Simulation summary

compound; symmetry; case; theory; remark; result
4H-SiC; P63mc; Nb on C's site, site 2a at 0 0 0.19; r2SCAN with HSE06 band edges; -; "transition level ε(2+/+) measured from the VBM 1.53 eV; transition level ε(2+/+) measured down from the CBM 1.61 eV; transition level ε(+/0) measured from the VBM 2.31 eV; transition level ε(+/0) measured down from the CBM 0.83 eV"
Mn2CoInC; P4/mmm, #123; -; DFT-r2SCAN; -; "interband part of Im ε(ω) at a photon energy of 3 eV 12; interband part of Im ε(ω) at a photon energy of 5 eV 11"
C16H6O8Zn2; C2/c, #15; -; r2SCAN+rVV10; -; "mean net atomic charge of Zn from Bader analysis 1.40 e; mean net atomic charge of H from Bader analysis 0.08 e; mean net atomic charge of C from Bader analysis 0.42 e; mean net atomic charge of O from Bader analysis -1.26 e"
Na4BaAs2; R-3m; (11-20) surface, 12.5 Å film; r2SCAN+SOC; doubtful: it includes the strain energy of another functional's geometry; E_surf 0.50 J/m2